First-principles data

formula & space group & method & cell volume per atom [Å^3/atom] \\
\hline
Cs2In2As3 & C2/m & r2SCAN & 36.2 \\